According to r2SCAN+rVV10, HfMo2O6 (P21/c) has a cell volume V (Z = 8) of 813.6 Å³.
At the DFT-r2SCAN level, CsAgF2 (P4/mmm) shows a cell volume V of 98.88 Å³, a number of atoms in the cell of 4 and a volume per atom of 24.72 Å³.
According to r2SCAN+rVV10, Tb4OsCl4 (C2/c) has a cell volume V of 937.4 Å³ and a number of atoms in the cell of 36.
According to DFT-r2SCAN, monoclinic Ca₂AlTiO₆ (C2/m) has a cell volume V (20 atoms) of 215.4 Å³.
According to DFT (LDA), gray As (R3̄m) has a cell volume V (hexagonal axes) of 123.1 Å³ and a number of atoms in the cell of 6.
At the DFT-PBEsol level, trigonal InAlNSb (P3m1) shows a cell volume V (4 atoms) of 84.94 Å³ and a volume per atom of 21.23 Å³.
According to r2SCAN+rVV10, trigonal NiAgCu₂Al₆ (P3m1) has a cell volume V (Z = 1) of 148.8 Å³.
According to MEAM (force field), cubic Mn₃Ni (Pm3̄n) has a cell volume V (Z = 2) of 98.23 Å³.
At the DFT-HSE06 level, rhombohedral CaZnCdSeO₆ (R3) (remark: doubtful: the cells may differ in a second way, such as a distortion that only some of them made, so their differences needn't come from the stated change) shows a cell volume V (hexagonal axes, Z = 3) of 346.9 Å³.
At the HSEsol level, orthorhombic TiWCoPt (Pmmm) shows a cell volume V (4 atoms) of 54.35 Å³.
According to DFT-PBEsol, orthorhombic Ni₄Hg₃Ge (Fmmm) has a cell volume V of 458.2 Å³ and a number of atoms in the cell of 32.
At the DFT-r2SCAN level, tetragonal MnNi₂ (I4₁/amd) shows a cell volume V of 276.1 Å³ and a number of formula units Z of 8.
According to RPBE, GeSi3 (P-4m2) has a cell volume V (4 atoms) of 86.74 Å³.
At the DFT-PBEsol level, BaFeRhP2 (I-4m2) shows a cell volume V (Z = 2) of 182.9 Å³.
At the SevenNet-0 (machine-learned potential) level, K2LaYO4 (P2/m) shows a cell volume V of 141.9 Å³ and a number of atoms in the cell of 8.
According to MACE-MPA-0+D3(BJ) (machine-learned potential), trigonal As₂Se₃ (P3̄m1) has a cell volume V of 115.3 Å³, a number of formula units Z of 1 and a volume per atom of 23.06 Å³.
According to DFT-r2SCAN, Rh5PtAl6 (Cmmm) has a cell volume V of 322.1 Å³ and a number of formula units Z of 2.
At the OFR2 level, tetragonal Rb₂MgF₂I₂ (I4/mmm) shows a cell volume V of 360.0 Å³, a number of formula units Z of 2 and a volume per atom of 25.72 Å³.
At the DFT-HSE06 level, orthorhombic Zn₂InSbN₄ (Pmn2₁) shows a cell volume V (16 atoms) of 215.5 Å³.
According to DFT-r2SCAN, monoclinic Li₂CrTiS₄ (P2/m) has a cell volume V of 128.2 Å³ and a number of formula units Z of 1.
According to DFT-PBEsol, monoclinic MgCd₂Te₃ (C2) has a cell volume V (Z = 2) of 360.5 Å³ and a volume per atom of 30.04 Å³.
According to MACE-MPA-0 (machine-learned potential), tetragonal Ga₆Sn (P4/nbm) has a cell volume V (14 atoms) of 286.8 Å³.
At the r2SCAN+rVV10 level, Ti5Fe4Ir (P4/mmm) (remark: doubtful) shows a cell volume V (Z = 1) of 134.5 Å³ and a volume per atom of 13.45 Å³.
At the PBE+D3(BJ) level, orthorhombic Ru₂Br₃I₃ (Amm2) shows a cell volume V of 459.2 Å³ and a number of atoms in the cell of 16.